DFT results

Calculations on hexagonal WTa<sub>2</sub>CN<sub>2</sub> (#187) with GGA-PBEsol yield a lattice constant a of 2.926 Å, a lattice constant c of 8.592 Å, a density of 15.27 g/cm³ and a mean distance to the nearest neighbour of 2.183 Å.
Calculations on the (001) surface of HfMoB2 (Amm2) with r²SCAN yield a surface energy of 3.24 J/m2.